Calculated properties

[PET-OMat-S (machine-learned potential)] PbAs2O6 (P-31m, trigonal): conventional cell volume = 119.3 Å³, number of formula units Z = 1
[PBEsol] PbAu2GeSe4 (I-4, tetragonal): conventional cell volume = 442.2 Å³, number of atoms in the cell = 16, volume per atom = 27.64 Å³
[rev-vdW-DF2] GaAgP2Se5S (P1, triclinic): conventional cell volume (Z = 1) = 232.9 Å³, volume per atom = 23.29 Å³
[AM05] HfZrCrMo3 (R3m): conventional cell volume (hexagonal axes, 18 atoms) = 302.3 Å³